{"compound": "K2AsGeH", "space_group": "P2_1/m", "method": "vdW-DF-cx", "remark": "doubtful: it includes the strain energy of another functional's geometry", "formation energy [eV/atom]": -0.40}
{"compound": "double perovskite NaCa2IO6", "system": "N_O defect, 4e Wyckoff site, (x, y, z) = (0.18, 0.17, 0.45)", "method": "r2SCAN with HSE06 band edges", "zero phonon line (hole capture at charge -1) [eV]": 2.65, "relaxation energy (hole capture at charge -1) [eV]": 1.17, "mean phonon energy (hole capture at charge -1) [meV]": 59, "lower bound on the Huang Rhys factor (hole capture at charge -1)": 19.9, "classical barrier to nonradiative capture (hole capture at charge -1) [eV]": 0.46, "emission peak if radiative (hole capture at charge -1) [eV]": 1.47}
{"compound": "In5As3S3", "space_group": "Pmm2", "method": "r2SCAN+rVV10", "formation energy [eV/atom]": -0.49}
{"compound": "C14 ScMn2", "space_group": "P6_3/mmc", "method": "r2SCAN+D4", "spin moment of Mn [μB]": 3.33}
{"compound": "Ti2Ta3Al3 intermetallic", "space_group": "Pmmm", "method": "r²SCAN", "calculated band gap [eV]": 0.00}
{"compound": "alpha-Al2O3", "space_group": "R-3c", "system": "C_Al-C_Al complex", "method": "HSE06", "binding energy (positive if they attract) (Fermi level at the valence band's top) [eV]": 0.05}
{"compound": "magnesium tin sulfide Mg2SnS4", "space_group": "Pnma", "system": "Tm_Mg defect, 4c site (0.23, 0.25, 0.5), most favorable growth conditions for this defect", "method": "r2SCAN with HSE06 band edges", "remark": "further charges may be stable", "formation energy with Fermi level at valence band top (charge +1) [eV]": -1.48, "formation energy with Fermi level at valence band top (charge -1) [eV]": 4.19}
{"compound": "niobium oxide Nb2O3", "space_group": "R-3", "system": "calculated at 600 K", "method": "r²SCAN", "lattice thermal conductivity within one 100 nm grain (a) [W/(m K)]": 3.6, "lattice thermal conductivity within one 100 nm grain (b) [W/(m K)]": 3.6, "lattice thermal conductivity within one 100 nm grain (c) [W/(m K)]": 4.1}